Calculated properties

formula  symmetry  method  result
KOsP (potassium osmium phosphide)  No. 129  r²SCAN+rVV10  plasma frequency 2.92 eV; square root of the mean-square Fermi velocity 4.62 ×10⁵ m/s; figure of merit ρ0λ 29.4 ×10⁻¹⁶ Ω m²; minimum unscreened plasma frequency 1.04 eV; Drude plasma energy (maximum over directions) 3.50 eV; ρλ along the most favorable axis 21.2 ×10⁻¹⁶ Ω m²
La6Pb2C (lanthanum lead carbide)  No. 225  r²SCAN  plasma frequency 2.35 eV; square root of the mean-square Fermi velocity 3.28 ×10⁵ m/s; figure of merit ρ0λ 31.8 ×10⁻¹⁶ Ω m²
Sc-Co-Ag compound Sc12Co6Ag  No. 204  r²SCAN  plasma frequency 1.67 eV; square root of the mean-square Fermi velocity 1.63 ×10⁵ m/s; figure of merit ρ0λ 34.8 ×10⁻¹⁶ Ω m²; spin polarization P of the electric current -9 %
Sc-Hf-Fe-Co compound ScHfFeCo  No. 99  r²SCAN  plasma frequency 3.51 eV; square root of the mean-square Fermi velocity 5.55 ×10⁵ m/s; figure of merit ρ0λ 22.7 ×10⁻¹⁶ Ω m²; minimum unscreened plasma frequency 3.36 eV; Drude plasma energy (maximum over directions) 3.58 eV; ρλ along the most favorable axis 21.5 ×10⁻¹⁶ Ω m²
Ba-In-Sn compound Ba3In4Sn2  No. 12  r²SCAN  plasma frequency 2.02 eV; square root of the mean-square Fermi velocity 4.03 ×10⁵ m/s; figure of merit ρ0λ 51.4 ×10⁻¹⁶ Ω m²; minimum unscreened plasma frequency 1.62 eV; Drude plasma energy (maximum over directions) 2.19 eV; ρλ along the most favorable axis 42.0 ×10⁻¹⁶ Ω m²
Y-Zn-Sn compound Y2Zn2Sn  No. 127  r²SCAN  plasma frequency 2.78 eV; square root of the mean-square Fermi velocity 4.57 ×10⁵ m/s; figure of merit ρ0λ 32.4 ×10⁻¹⁶ Ω m²; minimum unscreened plasma frequency 2.72 eV; Drude plasma energy (maximum over directions) 2.90 eV; ρλ along the most favorable axis 28.8 ×10⁻¹⁶ Ω m²
Sc-Be compound ScBe13  No. 226  r²SCAN  plasma frequency 4.20 eV; square root of the mean-square Fermi velocity 5.68 ×10⁵ m/s; figure of merit ρ0λ 16.8 ×10⁻¹⁶ Ω m²
Cu2ScTe3  P21/m  r²SCAN+rVV10  plasma frequency 2.46 eV; square root of the mean-square Fermi velocity 4.22 ×10⁵ m/s; figure of merit ρ0λ 35.9 ×10⁻¹⁶ Ω m²; minimum unscreened plasma frequency 1.37 eV; Drude plasma energy (maximum over directions) 3.47 eV; ρλ along the most favorable axis 18.7 ×10⁻¹⁶ Ω m²
HfZrAs2Se2  No. 44  r²SCAN  plasma frequency 1.41 eV; square root of the mean-square Fermi velocity 3.50 ×10⁵ m/s; figure of merit ρ0λ 99.3 ×10⁻¹⁶ Ω m²; minimum unscreened plasma frequency 0.77 eV; Drude plasma energy (maximum over directions) 2.15 eV; ρλ along the most favorable axis 46.4 ×10⁻¹⁶ Ω m²
Sc-Co-Ni compound Sc6CoNi5  No. 65  r²SCAN  plasma frequency 3.74 eV; square root of the mean-square Fermi velocity 3.97 ×10⁵ m/s; figure of merit ρ0λ 15.1 ×10⁻¹⁶ Ω m²; minimum unscreened plasma frequency 2.58 eV; Drude plasma energy (maximum over directions) 4.97 eV; ρλ along the most favorable axis 9.63 ×10⁻¹⁶ Ω m²
Sc-Zr-Ni compound Sc3ZrNi4  No. 166  r²SCAN  plasma frequency 4.99 eV; square root of the mean-square Fermi velocity 4.72 ×10⁵ m/s; figure of merit ρ0λ 9.73 ×10⁻¹⁶ Ω m²; minimum unscreened plasma frequency 4.73 eV; Drude plasma energy (maximum over directions) 5.11 eV; ρλ along the most favorable axis 9.31 ×10⁻¹⁶ Ω m²
Mg4Ag15Sn  P4/mmm  r²SCAN  plasma frequency 7.15 eV; square root of the mean-square Fermi velocity 11.0 ×10⁵ m/s; figure of merit ρ0λ 11.1 ×10⁻¹⁶ Ω m²; minimum unscreened plasma frequency 6.76 eV; Drude plasma energy (maximum over directions) 7.33 eV; ρλ along the most favorable axis 10.5 ×10⁻¹⁶ Ω m²